Simulation summary

GeSi5N8 (space group I-4)
functional: PET-MAD-S 1.6 (machine-learned potential)
unit cell volume: 274.8 Å³
number of formula units Z: 2